First-principles data

4H-SiC (P63mc), Si 2p3/2 core level; HSE06; EB referred to the valence-band maximum (VBM) 98.84 eV
La(SeO3)Cl (Pnma, No. 62); r²SCAN; energy above the ground-state hull 0.0 meV atom⁻¹; cohesion energy 4.93 eV atom⁻¹; theoretical density 3.94 g/cm^3
Ba5As (C2/m); r²SCAN; electric field gradient Vzz at As 5.93 ×10²¹ V/m²; ηQ(As) 0.86; As quadrupolar coupling constant CQ (absolute value) 44.6 MHz; highest As NQR frequency 24.9 MHz
MnNiGe (P-62m); r²SCAN; Ge 4p orbital occupancy per atom 3.4; Ge 4p-band center vs. EF (occupied states) -4.13 eV